Calculated properties

compound	space group	system	theory	remark	result	lab value
wurtzite cadmium sulfide	-	under an applied pressure of 6 GPa	DFT (LDA)	-	hole mass (harmonic mean over directions) 0.313 m_e	CdS (wurtzite, P63mc) at ambient pressure: hole mass 0.8 m_e
cubic cadmium fluoride	-	lattice parameters set to CaF2 values	WC	-	hole mass (harmonic mean over directions) 2.721 m_e	-
B3N2P	Imm2	-	DFT (r2SCAN)	doubtful	hole mass (harmonic mean over directions) 0.374 m_e	-
rock-salt strontium telluride	-	+1.6% isotropic strain within the (001) plane	DFT-PBEsol	-	hole mass (harmonic mean over directions) 0.331 m_e; energy relative to the unstrained cell 4.956 meV/atom; mean in-plane stress, positive in tension 1.355 GPa	-
vacancy-ordered double perovskite Rb2TeCl6	Fm-3m	-3.6% biaxial strain in the (001) plane	GLLB-SC	-	hole mass (harmonic mean over directions) 1.885 m_e	-
HgCd5Te6	Cm	-	DFT (r2SCAN)	-	hole mass (harmonic mean over directions) 0.165 m_e	-
Ga5BiAl2O12	R3	-	vdW-DF	-	hole mass (harmonic mean over directions) 2.658 m_e	-
Sr3NAs	Pnma	on the lattice of Ca3NAs	DFT-PBEsol	doubtful: the gap is so narrow that the bands may be inverted	hole mass (harmonic mean over directions) 0.502 m_e	-
BN	F-43m	+3% biaxial strain in the (110) plane, other dimensions held	mBJ	-	hole mass (harmonic mean over directions) 0.577 m_e	-
InSc3O6	Pm	under an applied pressure of 2 GPa	DFT (r2SCAN)	doubtful	hole mass (harmonic mean over directions) 1.372 m_e	-
B1 lead selenide	-	(001) in-plane biaxial strain of +2.25%, no out-of-plane cell relaxation	DFT (LDA)	doubtful: the gap is so narrow that the bands may be inverted	hole mass (harmonic mean over directions) 0.112 m_e	unstrained PbSe (halite, Fm-3m): hole mass 0.34 m_e
SnGe3Se4	Pm	+1.12% shear strain between [010] and [001]	rev-vdW-DF2	-	hole mass (harmonic mean over directions) 0.411 m_e; energy relative to the unstrained cell 0.088 meV/atom; shear stress 0.107 GPa	-
Ba3ZrTiSnO9	Amm2	-	DFT-PBE	doubtful	hole mass (harmonic mean over directions) 1.353 m_e	-
alpha-silicon nitride	-	+0.5% isotropic strain within the (0001) plane	GFN1-xTB (tight binding)	-	hole mass (harmonic mean over directions) 2.410 m_e	-
ordered SrMo0.5W0.5O4	I-4	-	DFT (r2SCAN)	-	hole mass (harmonic mean over directions) 2.485 m_e	-
cadmium telluride	-	under an applied pressure of 4 GPa	DFT-PBE	-	hole mass (harmonic mean over directions) 0.164 m_e	CdTe (zincblende, F-43m) at ambient pressure: hole mass 0.66 m_e